Calculated properties

Crystal  Space group  Method  Average electron effective mass [m_0]
orthorhombic Li$_2$CuN (lithium copper nitride)  Pnma  r2SCAN  0.29
monoclinic KTlCoCl$_4$ (potassium thallium cobalt chloride)  P2$_1$/m  r2SCAN+U+rVV10  33.00
monoclinic C$_{11}$H$_{21}$N$_3$  Cc  r2SCAN+rVV10  1.40
tetragonal Ag$_2$CdO$_4$Si  I$\bar{4}$2m  r2SCAN  0.29
monoclinic O$_4$SiTh  P2$_1$/c  r2SCAN  7.90
WNa₂CsBr₈  P1̄  r2SCAN+U+rVV10  2.70
orthorhombic Rb$_3$InBi$_2$ intermetallic  Ibam  r2SCAN+rVV10  0.10
Zn5SeS4  I-4m2  r2SCAN  0.19